Computed values

compound, symmetry, case, functional, remark, result
RbLuCoO3, Cmcm, -, HSE, -, calculated Eg (direct) 3.58 eV
intermetallic La4Mg3Co2, P2/m, -, r²SCAN, -, mean-field critical temperature 594 K; paramagnetic Curie temperature θp 592 K
ZnScNpO6 (zinc scandium neptunium oxide), P-31c, -, HSE, -, calculated Eg (direct) 2.72 eV; calculated band gap including spin-orbit coupling 2.44 eV; calculated direct band gap with SOC 2.48 eV
AgZn2AlTe4 (silver zinc aluminum telluride), I-42m, (102) face, r²SCAN, -, surface ionisation energy 5.4 eV
intermetallic Sc2ZrCo3, P4/mmm, -, GGA-PBEsol, -, polycrystalline shear wave velocity 2.992 km/s; Debye temperature from elastic wave velocities 403.5 K
Sr3ZnNb2O9 (strontium zinc niobium oxide), P-3m1, "(10-11) face, a half-occupied layer of ZnO2 termination above SrO, from the bulk band edges", r²SCAN, -, surface ionisation energy 5.9 eV
Ca3AsN, Pnma, "Ca vacancy, site 8d at 0.22 0.02 0.72", r2SCAN with HSE06 band edges, further charges may be stable, N_unpaired (q = -1) 1; N_unpaired (q = -2) 0.00
KFr3BrCl3, Amm2, -, GGA-PBEsol, doubtful, hole effective mass (harmonic mean over directions) 1.351 m0